| Crystal | Space group | Theory | Shear modulus (Hill average) [GPa] | Young's modulus (Hill average) [GPa] | Elastic constant C11 [GPa] | Elastic constant C12 [GPa] | Elastic constant C44 [GPa] | Highest zone-centre vibration of the computed cell [cm⁻¹] |
|---|---|---|---|---|---|---|---|---|
| rock-salt SrS | Fm-3m | DFT-LDA | 37.09 | 91.89 | 137.8 | 19.04 | 26.80 | 225.6 |